DFT results

HfAs2 (I4/mcm) was studied in r²SCAN, where its daylight transmission at 10 nm thickness equals 22 %, its spectral width of the hyperbolic regime equals 0.03 eV and its interband ε2 averaged over 800–2500 nm equals 8.1.

Within r²SCAN, Ca3Au4Zn4 (Immm) is found to have a daylight transmission at 10 nm thickness of 33 %, a spectral width of the hyperbolic regime of 0.00 eV and an interband ε2 averaged over 800–2500 nm of 52.

Within r²SCAN, BaAuO2 (P63/mmc) is found to have a daylight transmission at 10 nm thickness of 70 %, a spectral width of the hyperbolic regime of 0.17 eV and an interband ε2 averaged over 800–2500 nm of 0.38.

Cs3AgSn2Cl9 (P-3m1) was studied in r²SCAN+rVV10, where its daylight transmission at 10 nm thickness equals 84 %, its spectral width of the hyperbolic regime equals 0.21 eV and its interband ε2 averaged over 800–2500 nm equals 1.2.